CsGeORbSe₂ in P1̄; r²SCAN+rVV10; me*: 0.41 m0
BrOYb in P4/nmm; r²SCAN+rVV10; me*: 7.30 m0
CsMgSbTe₃ in Cmc2₁; r²SCAN+rVV10; me*: 0.20 m0
B₃BiCd₄O₁₀ in Cm; r2SCAN; me*: 1.10 m0
LiLa2ReO6 in P21/c; r2SCAN; me*: 10.00 m0
Cs2RbMg3H9 in R-3m; LDA; me*: 0.36 m0
C12H24N2S2 in P-1; r²SCAN+D3(BJ); me*: 3.52 m0
Br₂Cl₂In₂Se in Fmmm; SCAN+rVV10; me*: 0.62 m0
CdHgSe₄Zn₂ in Pmm2; PBEsol (remark: doubtful: the gap is so narrow that the bands may be inverted); me*: 0.03 m0
ilmenite-type LiNbO₃; r2SCAN; me*: 3.50 m0
CdNa₂Se₄Sn in I4̄; r²SCAN+D3(BJ); me*: 0.26 m0
AsLiNaRb in R3m; r²SCAN+rVV10; me*: 0.15 m0
Hf2Ni2AlAs in I-42d, +2% uniaxial strain along [001]; PBEsol (remark: doubtful); me*: 0.49 m0
Br₆In₂LaNa in R3; r²SCAN+rVV10; me*: 32.00 m0
BaHfS₃ in C2/m; r²SCAN+rVV10; me*: 0.34 m0
KNbTe2 in P-6m2; WC+SOC (remark: doubtful); me*: 0.66 m0
Pb3ZnSeTe3 in Cm; PBEsol; me*: 0.17 m0
C₈H₅FO₄ in P2₁/m; r²SCAN+rVV10; me*: 3.00 m0
La₂O₆TiZn in R3̄; r2SCAN; me*: 5.90 m0
Al₃BNP₃ in Pmm2; AM05; me*: 0.61 m0
C3H5ClCu2N4S in C2/c; r²SCAN+rVV10; me*: 20.00 m0
Ga₆O₁₂SSr₄ in I4̄3m; LDA; me*: 0.39 m0
Pb₄S₅Sr in Immm; r²SCAN+rVV10; me*: 0.40 m0
Rb3KCu2P2 in Pm; r²SCAN+rVV10; me*: 0.44 m0